[PBEsol+DMFT at 600 K, paramagnetic] LiMnPO4 in Pnma: highest DMFT-calculated instantaneous local moment along the quantization axis = 4.89 μ_B, largest screened local moment along one axis from paramagnetic DMFT = 4.87 μ_B, DMFT band gap in the paramagnetic phase = 5.7 eV
[PBEsol+DMFT at 600 K, paramagnetic] CrWO4 in Cmmm, no. 65: highest DMFT-calculated instantaneous local moment along the quantization axis = 3.09 μ_B, largest screened local moment along one axis from paramagnetic DMFT = 2.93 μ_B, DMFT gap in the paramagnetic phase = 0.0 eV